Calculated properties

KAgB2Cl8 (R-3) was studied in r²SCAN + SOC, where its band gap Eg including spin-orbit coupling (r2SCAN) equals 4.62 eV. rhombohedral Ti2Cr3Fe (R-3m, No. 166) was studied in r²SCAN + SOC, where its theoretical maximum energy product equals 17 kJ/m³ and its spin part of the magnetisation equals 0.29 T. triclinic Bi24ZrSb7S48 (P1, No. 1) was studied in r²SCAN+rVV10, where its shear modulus of elasticity equals 13 GPa and its Young's modulus of elasticity equals 36 GPa. Within r²SCAN+rVV10, amorphous Zr58Hf42 oxynitride with 30% N (remark: a learned potential made the glass) is found to have a Cahill-Pohl lower limit to the thermal conductivity at room temperature of 1.0 W/m-K, a high-temperature limit of the Cahill-Pohl minimum thermal conductivity of 1.1 W/m-K, a longitudinal elastic wave speed of 5.43 km/s and a transverse speed of sound of 2.84 km/s.